Task: estimate the r²SCAN result for orthorhombic Cr4Ta2Si5 in Ibam.
Answer: ΔE_hull 0.0 meV per atom, crystal binding energy relative to isolated atoms 5.22 eV per atom, density of states at the Fermi level 0.52 per eV per atom, bare Sommerfeld coefficient 13.4 mJ/(mol K²), ρ 8.27 g/cm^3 and ΔEf with SOC -0.379 eV per atom

Q: What does r²SCAN give for monoclinic Ga4Ni2La3 in C2/m?
A: The ΔE_hull is 65 meV per atom, the crystal binding energy relative to isolated atoms is 4.22 eV per atom, the density of states at the Fermi level is 0.42 per eV per atom, the bare Sommerfeld coefficient is 8.82 mJ/(mol K²) and the ρ is 6.95 g/cm^3.

Q: What does r²SCAN give for monoclinic InAu6Mg3 in P21/m?
A: The ΔE_hull is 25 meV per atom, the crystal binding energy relative to isolated atoms is 3.25 eV per atom, the density of states at the Fermi level is 0.25 per eV per atom, the bare Sommerfeld coefficient is 6.0 mJ/(mol K²), the ρ is 12.67 g/cm^3 and the ΔEf with SOC is -0.445 eV per atom.

Task: estimate the r²SCAN result for tetragonal Al2Rh3Hf in P4/mmm.
Answer: ΔE_hull 55 meV per atom, crystal binding energy relative to isolated atoms 6.04 eV per atom, density of states at the Fermi level 0.34 per eV per atom, bare Sommerfeld coefficient 4.86 mJ/(mol K²), ρ 10.32 g/cm^3 and ΔEf with SOC -1.062 eV per atom

Q: What does r²SCAN give for CaNi4Zn8 in I4/mmm?
A: The ΔE_hull is 9 meV per atom, the crystal binding energy relative to isolated atoms is 2.77 eV per atom, the density of states at the Fermi level is 0.42 per eV per atom, the bare Sommerfeld coefficient is 12.9 mJ/(mol K²) and the ρ is 7.37 g/cm^3.

Task: estimate the r²SCAN result for Ti4CrIn3 in P4/mmm.
Answer: ΔE_hull 41 meV per atom, crystal binding energy relative to isolated atoms 3.85 eV per atom, density of states at the Fermi level 0.57 per eV per atom, bare Sommerfeld coefficient 10.72 mJ/(mol K²) and ρ 6.87 g/cm^3

Q: What does r²SCAN give for trigonal SnPd3Sc2 in P-3m1?
A: The ΔE_hull is 10 meV per atom, the crystal binding energy relative to isolated atoms is 4.83 eV per atom, the density of states at the Fermi level is 0.48 per eV per atom, the bare Sommerfeld coefficient is 6.78 mJ/(mol K²), the ρ is 8.29 g/cm^3 and the ΔEf with SOC is -0.886 eV per atom.

Task: estimate the r2SCAN+rVV10 result for monoclinic InLa4Te2Se in P2/m.
Answer: ΔE_hull 41 meV per atom, crystal binding energy relative to isolated atoms 5.03 eV per atom, density of states at the Fermi level 0.55 per eV per atom, bare Sommerfeld coefficient 10.40 mJ/(mol K²), ρ 6.35 g/cm^3 and ΔEf with SOC -1.620 eV per atom